Simulation summary

When ordered Sn0.5Si0.5P (space group I-42d, no. 122) is calculated with PET-MAD-S 1.6 (machine-learned potential), the volume of the conventional unit cell is 345.9 Å³ and the number of atoms in the cell is 16.
We ran HSE06 hybrid DFT on CrAu2 (space group P63/mmc) (remark: not the ground state) and found that its volume of the conventional unit cell (Z = 2) is 105.3 Å³ and its volume per atom is 17.55 Å³.